Computed values

## Ba2LaTaO6 (C2/m)
r²SCAN results
conduction-band effective mass: 0.81 m0

## TlPm(SO4)2 (C2/m)
r²SCAN results
conduction-band effective mass: 0.89 m0

## SrZnPoO (P6_3mc)
r²SCAN results
conduction-band effective mass: 0.14 m0

## RbLiCaTe2 (I-4m2)
GGA-PBEsol results
conduction-band effective mass: 0.56 m0

## trirutile magnesium tantalate, uniaxial strain ∥ [110]: +3%, transverse dimensions constant
HSE results
conduction-band effective mass: 1.72 m0

## C6H6GaIO2 (P-1)
r2SCAN+D3(BJ) results
conduction-band effective mass: 2.82 m0

## C7H8N4Se (P21)
LDA results
remark: doubtful
conduction-band effective mass: 5.89 m0

## LiAt (P63mc)
r2SCAN+rVV10 results
conduction-band effective mass: 0.27 m0

## C8H8Ag2N4O5S (P-1)
r2SCAN+rVV10 results
conduction-band effective mass: 7.80 m0

## Be2Cd2Se3S (Cm)
WC results
conduction-band effective mass: 0.16 m0

## Rb2Y2US6 (C2/m)
r2SCAN+rVV10 results
conduction-band effective mass: 29.00 m0

## β-silver metavanadate (Cm)
r²SCAN results
conduction-band effective mass: 4.00 m0

## CsNaHfO3 (Cmcm)
r²SCAN results
conduction-band effective mass: 0.48 m0

## ScAsO4 (P2/c)
vdW-DF3-opt1 results
conduction-band effective mass: 0.85 m0

## KLaSSe (R3m)
GGA-PBEsol results
conduction-band effective mass: 0.64 m0

## Tl2PtI4 (P4/mmm)
r2SCAN+rVV10 results
conduction-band effective mass: 0.51 m0